{"compound": "Co2Pd2Pt", "space_group": "Immm", "method": "r²SCAN", "density of states at the Fermi level [per eV per atom]": 0.67}
{"compound": "Cm(OH)3", "space_group": "P63/m", "method": "r²SCAN", "total magnetization [μB per formula unit]": 0.00}
{"compound": "Sc3Al4Ge2", "space_group": "P-62m", "method": "r²SCAN", "E_f [eV/atom]": -0.6}
{"compound": "iridium gold boride Ir4Au2B3", "space_group": "Amm2", "method": "r²SCAN", "⟨q_Bader⟩(Ir) [e]": -0.21, "⟨q_Bader⟩(Au) [e]": -0.02, "⟨q_Bader⟩(B) [e]": 0.29}
{"compound": "BaAu10Bi intermetallic", "space_group": "Pmmm", "method": "r²SCAN", "E_f [eV/atom]": -0.2}
{"compound": "lithium magnesium silicide Li2MgSi", "space_group": "P-43m", "system": "P dopant on a Si site, Δμ at the growth limit of lowest defect ΔHf", "method": "r2SCAN with HSE06 band edges", "energy of formation for net charge +1 with the electron chemical potential at the VBM [eV]": 0.45, "energy of formation for net charge 0 with the electron chemical potential at the VBM [eV]": 0.92}
{"compound": "CaCuGa4 intermetallic", "space_group": "Cmcm", "method": "r²SCAN", "G [GPa]": 39.8, "modulus of elasticity [GPa]": 100, "transverse contraction ratio": 0.26, "mass per unit volume [g/cm³]": 5.97, "modulus of hydrostatic compression [GPa]": 68.6, "universal elastic anisotropy (AU)": 0.34}
{"compound": "rubidium nickel oxide Rb2NiO2", "space_group": "I4/mmm", "method": "r2SCAN+U", "bulk modulus B [GPa]": 30}
{"compound": "Mn3SiC", "space_group": "Cmcm", "method": "r²SCAN", "worst-axis ρ0λ [×10⁻¹⁶ Ω m²]": 30.5, "transport spin polarization [%]": 11}
{"compound": "calcium palladium silicide Ca2Pd4Si3", "space_group": "Cmce", "method": "r²SCAN", "imaginary part of the interband dielectric function at 0.5 eV": 60, "imaginary part of the interband dielectric function at 0.75 eV": 48, "imaginary part of the interband dielectric function at 1 eV": 32, "imaginary part of the interband dielectric function at 1.25 eV": 27, "imaginary part of the interband dielectric function at 1.5 eV": 23, "imaginary part of the interband dielectric function at 2 eV": 14}
{"compound": "Na2Sn2Se3", "space_group": "I213", "method": "r2SCAN+rVV10", "atomic volume [Å3/atom]": 26}
{"compound": "silver tin phosphide Ag4SnP10", "space_group": "R3m", "method": "HSE06+SOC", "Seebeck coefficient along a at zero doping and T = 300 K [μV K⁻¹]": 4, "Seebeck coefficient along a at zero doping and T = 600 K [μV K⁻¹]": 3, "Seebeck coefficient along a at zero doping and T = 900 K [μV K⁻¹]": 0, "intrinsic c-axis thermopower at 300 K [μV K⁻¹]": -115, "intrinsic c-axis thermopower at 600 K [μV K⁻¹]": -121, "intrinsic c-axis thermopower at 900 K [μV K⁻¹]": -126}
{"compound": "calcium cobalt fluoride CaCo2F6", "space_group": "P-31m", "method": "HSE", "ε∞": 2.19, "refractive index n": 1.48, "birefringence Δn": 0.044, "reflectivity below the band gap": 0.038, "electronic polarisability [Å³ per formula unit]": 8.01}
{"compound": "cadmium tin sulfide CdSn2S3", "space_group": "Imm2", "method": "rVV10", "computed band-gap energy [eV]": 0.0}
{"compound": "AcAsS3", "space_group": "Pna2_1", "method": "r2SCAN+rVV10", "energy above hull (E_hull) [meV atom⁻¹]": 0.0, "cohesive energy of the solid [eV/atom]": 4.63, "mass per unit volume [g/cm³]": 5.37, "formation energy per atom including spin-orbit coupling [eV/atom]": -1.396}
{"compound": "Al4CdAs4Se", "space_group": "R3m", "system": "Mg dopant on an Al site, under growth conditions most conducive to the defect, on the 3a site at (0, 0, 0.59)", "method": "r2SCAN with HSE06 band edges", "remark": "further charges may be stable", "energy of formation for net charge 0 with the electron chemical potential at the VBM [eV]": 1.32, "energy of formation for net charge -1 with the electron chemical potential at the VBM [eV]": 1.55}